Computed values

1. Ba2TlIO6 (space group R-3): MACE-MPA-0 (machine-learned potential) conventional cell volume (hexagonal axes, 30 atoms) 543.0 Å³
2. Sc5Rh6Sn (space group Cmmm): r2SCAN meta-GGA unit cell volume 395.8 Å³, number of formula units Z 2
3. In2Ga2SnO8 (space group C2/m): r2SCAN meta-GGA conventional cell volume (Z = 2) 317.5 Å³, volume per atom 12.21 Å³
4. NaAlCr4Te8 (space group F-43m): r2SCAN meta-GGA unit cell volume 1581 Å³, number of formula units Z 4
5. ZnNi5 (space group P6/mmm): DFT (PBEsol) volume of the unit cell (Z = 1) 71.05 Å³
6. ReZn15Sn16Sb16P16 (space group P1): r2SCAN+rVV10 unit cell volume (64 atoms) 1687 Å³
7. ZrTaTi2Si4 (space group Pmm2): revTPSS (remark: doubtful) conventional cell volume 123.2 Å³, number of atoms in the cell 8, volume per atom 15.40 Å³
8. La4O3 (space group I4/mmm): MACE-MPA-0 (machine-learned potential) unit cell volume 268.5 Å³, number of formula units Z 2
9. thiourea phase V (CH4N2S): r2SCAN+rVV10 conventional cell volume (Z = 4) 331.5 Å³, volume per atom 10.36 Å³
10. Na2NiSiO4 (space group P2/m): r2SCAN meta-GGA cell volume V (8 atoms) 76.08 Å³, volume per atom 9.510 Å³
11. Ta3W (space group Pm-3n): TM unit cell volume 141.3 Å³, number of atoms in the cell 8, volume per atom 17.66 Å³
12. Ta2NbWS8 (space group P2/m): PW91 unit-cell volume 229.9 Å³, number of formula units Z 1
13. Cs3OsO6 (space group P63/mmc): r2SCAN meta-GGA cell volume V 471.0 Å³, number of formula units Z 2
14. LiAlF4 (space group Cmmm): PET-MAD-S 1.6 (machine-learned potential) unit cell volume 116.4 Å³, number of formula units Z 2, volume per atom 9.699 Å³
15. Ba3PdIn2 (space group C2/c): r2SCAN meta-GGA cell volume 913.4 Å³, number of formula units Z 4
16. Li3CuV4O12 (space group C2): r2SCAN+rVV10 unit cell volume (40 atoms) 472.0 Å³
17. RbLiTiF6 (space group P312): PET-MAD-S 1.6 (machine-learned potential) unit-cell volume (9 atoms) 142.4 Å³
18. CaGeN2 (space group Pbca): HSE06 hybrid DFT cell volume (64 atoms) 851.8 Å³, volume per atom 13.31 Å³
19. Cs2HfF6 (space group P-3m1): DFT (PBEsol) volume of the conventional unit cell (Z = 1) 174.1 Å³
20. Ra2Ni2Cu (space group P-3m1): r2SCAN meta-GGA conventional cell volume 147.7 Å³, number of formula units Z 1
21. CsAgBr2 (space group P4/nmm): HSE06 hybrid DFT unit cell volume (Z = 2) 296.5 Å³
22. SrIn4 (space group I4/mmm): r2SCAN+SOC unit cell volume 291.5 Å³, number of formula units Z 2
23. CaGa2 (space group R-3m): DFT (PBE) unit cell volume (hexagonal axes) 226.4 Å³, number of atoms in the cell 9
24. TiTaNbC3 (space group Imm2): HSE06 hybrid DFT unit cell volume (12 atoms) 128.3 Å³
25. Sn2CO6 (space group C222): DFT (PBE) cell volume V (18 atoms) 303.6 Å³
26. C1b MnPtSn: DFT (PBEsol) volume of the conventional unit cell 229.1 Å³, number of formula units Z 4
27. V3Se (space group I-42m): HISS volume of the conventional unit cell 419.3 Å³, number of atoms in the cell 32
28. CaAuIn3 (space group I4mm): r2SCAN meta-GGA conventional cell volume (Z = 2) 252.2 Å³, volume per atom 25.22 Å³
29. AgCd2GaO4 (space group Aem2): MACE-MPA-0 (machine-learned potential) unit-cell volume 498.7 Å³, number of atoms in the cell 32
30. TaCrIr10 (space group C2/m): DFT (PBEsol) unit cell volume 337.8 Å³, number of atoms in the cell 24
31. SrPbMo2O8 (space group I-4): DFT-LDA volume of the unit cell 333.5 Å³, number of atoms in the cell 24
32. half-Heusler HfCoSb: revPBE volume of the unit cell 227.3 Å³, number of formula units Z 4, volume per atom 18.94 Å³